Simulation summary

- CaGeMg (F4̄3m, No. 216): r2SCAN+D3(BJ) calculated direct gap Eg,dir 1.482 eV
- Br₂NiSe₆ (P1̄, No. 2): r2SCAN+rVV10 calculated direct gap Eg,dir 0.766 eV
- C₉H₃BCl₄F₂N₂ (P1̄, No. 2), pressurized to 3 GPa: r2SCAN+D3(BJ) calculated direct gap Eg,dir 1.556 eV
- C₄H₆O₂ (P2₁/c, No. 14), pressurized to 1.5 GPa: evGW0@r2SCAN calculated direct gap Eg,dir 9.088 eV
- C26H18N4Ni (Cmc21), at 6 GPa: DD-RSH-CAM calculated direct gap Eg,dir 2.296 eV
- FrZnI3 (Cmc21), (010) surface, 7.4 Å film: HSE06 calculated direct gap Eg,dir 4.295 eV
- Rb2SnH5F (I4mm): AM05 calculated direct gap Eg,dir 2.107 eV
- C₁₈H₁₆S₂ (P2₁/c, No. 14), pressurized to 1.5 GPa: rVV10 calculated direct gap Eg,dir 2.495 eV
- PbAs2O6 (P-31m), at 7.5 GPa: HSE06@PBE calculated direct gap Eg,dir 3.760 eV
- tin monoxide (P6₃mc, No. 186): DD-RSH-CAM calculated direct gap Eg,dir 2.557 eV; vs experiment: SnO (P4/nmm): smallest direct gap = 2.27 eV
- Cd₂Hg₂MgTe₅ (I4̄m2, No. 119): r2SCANh calculated direct gap Eg,dir 1.070 eV
- GeN₂OSi (Cm, No. 8), under biaxial strain of +1.5% in the (001) plane, other dimensions fixed: PBEsol calculated direct gap Eg,dir 3.531 eV
- Hf₂N₂Se (P6₃/mmc, No. 194), same cell size and shape as Hf₂N₂S: HISS calculated direct gap Eg,dir 3.098 eV
- Ba₂FInO₃ (P4/nmm, No. 129), biaxially strained by -1% in the (001) plane: LDA calculated direct gap Eg,dir 2.830 eV
- AlO₄W (C2/m, No. 12), shear strain of +1.5% between the [100] and [010] directions: SCAN0 calculated direct gap Eg,dir 3.387 eV
- AlAs₂B (P4̄m2, No. 115), biaxially strained by -2% in the (100) plane: PBEsol (remark: doubtful: the gap is so narrow that the bands may be crossed or inverted) calculated direct gap Eg,dir 0.077 eV
- Ba₂O₇Ta₂ (Imma, No. 74), shear strain of +3.6% between the [001] and [010] directions: vdW-DF2 calculated direct gap Eg,dir 3.066 eV
- CdCl₃Cs₂I (I4mm, No. 107): LDA calculated direct gap Eg,dir 2.524 eV
- CGeSiSn (I2₁2₁2₁, No. 24), +2% strain along the [010] axis, no transverse cell relaxation: GW (G0W0 from r2SCAN) calculated direct gap Eg,dir 1.370 eV
- ordered NaCl₀.₈Br₀.₂(110) slab (C2/m, No. 12), film thickness 11.4 Å: HSE06 calculated direct gap Eg,dir 5.536 eV
- silver bismuth sulfide (P4mm, No. 99): r2SCAN calculated direct gap Eg,dir 0.433 eV
- Li₅PTe (P4/mmm, No. 123), same cell size and shape as Li₅PSe: LDA calculated direct gap Eg,dir 1.636 eV
- Ga5Al3Sb8 (Amm2): TPSS calculated direct gap Eg,dir 0.616 eV
- InN₃ScY (P3m1, No. 156), under biaxial strain of -3% in the (0001) plane, other dimensions fixed: HSE06 calculated direct gap Eg,dir 2.961 eV
- InGa3Se3S (Pm), sheet, 1 layer: GW (G0W0 from PBEsol) calculated direct gap Eg,dir 3.410 eV
- Ca4N2HBr (R-3m): HSE06 calculated direct gap Eg,dir 3.244 eV
- RbAu2PSe4 (I222), at 1.5 GPa: evGW0@r2SCAN calculated direct gap Eg,dir 2.204 eV
- F₆PdZn(112̄0) slab (R3̄, No. 148), film thickness 5.0 Å: r2SCAN+D3(BJ) calculated direct gap Eg,dir 1.760 eV
- Hf₃O₈Sr₂ (C2/m, No. 12), pressurized to 1.5 GPa: HISS+SOC calculated direct gap Eg,dir 7.006 eV
- HfSn2S6 (R-3), at 2 GPa: optB88-vdW (remark: doubtful: the gap is so narrow that the bands may be crossed or inverted) calculated direct gap Eg,dir 0.520 eV
- ordered Rb₂S₀.₅Se₀.₅(112̄0) slab (R3̄m, No. 166), film thickness 8.3 Å: HSE06 calculated direct gap Eg,dir 2.231 eV
- Rb5BrI4 (I4/mmm): HSE06 calculated direct gap Eg,dir 4.800 eV